First-principles data

Calculations on Ta2Ca2O7 (#36) with r²SCAN yield an energy above hull of 20 meV/atom, a cohesive energy of 6.94 eV/atom, a density of 6.38 g/cm³ and a formation energy with spin-orbit coupling of -3.305 eV/atom.

Calculations on Au3RhMg4 (#123) with r²SCAN yield a mean Bader charge (Mg) of 1.61 e, a mean Bader charge (Rh) of -1.76 e and a mean Bader charge (Au) of -1.56 e.

Calculations on Zr6CuAu (Pm-3) with r²SCAN yield a colour CIELAB (L*) of 85, a colour CIELAB (a*) of -1, a colour CIELAB (b*) of 5 and a colour CIELAB (C*) of 5.

With r²SCAN+rVV10, we obtain for C12H12AgN3O5 (#2) an energy above hull of 376 meV/atom, a cohesive energy of 4.79 eV/atom and a density of 2.11 g/cm³.

With HSE, we obtain for neutral antisite Ti on the Mo sublattice in Mn4MoTi (#216) (calculated in a cell of 24 atoms) a density of states within about 0.4 eV of the Fermi level of 0.828 states/eV per atom.

Calculations on Zn12Cu6Ni (#148) with r²SCAN yield an absorption of a small sphere in water (400 to 700 nm) of 12 μm²/μm³ and an absorption of a small sphere in water (700 to 1350 nm) of 3.9 μm²/μm³.

With r²SCAN+rVV10 with HSE06 band edges, we obtain for the cubic BeSe(110)/orthorhombic CaPtO3(110) heterojunction a valence offset (film less substrate) of -0.15 eV and a conduction offset (film less substrate) of 0.08 eV.

Calculations on the (10-10) facet of HfMnSb2 (#164) (3.4-Å-thick slab) with HSE yield a density of states within about 0.2 eV of the Fermi level of 0.191 states/eV per atom, a spin polarisation near the Fermi level of 64.16 % and a largest spin moment on one atom of 4.188 μB.

Calculations on AgZr4S8 (F-43m) with r²SCAN yield a formation energy of -1.64 eV/atom.

Calculations on MnTaP (#62) with r²SCAN yield a magnetic moment of 0.00 μB/atom.

With r²SCAN+D3(BJ)-ATM, we obtain for the (10-10) facet of Al6Zn2Rh (#189) (6.1-Å-thick slab) a surface energy of 1.14 J/m2.

With GGA-PBEsol, we obtain for Fe3MnS4 (#111) a density of 4.537 g/cm³, a mean distance to the nearest neighbour of 2.142 Å, a lattice constant a of 5.062 Å, a lattice constant c of 5.009 Å and a mean distance from the S site to its 4 nearest neighbours of 2.156 Å.